tetragonal TiPbO3 (P4mm, No. 99), +2% biaxial strain in the (001) plane
functional: PBE
hole effective mass (harmonic mean over directions): 0.502 m_e

V3Re5 (Cmmm)
functional: PBE
bulk modulus: 305 GPa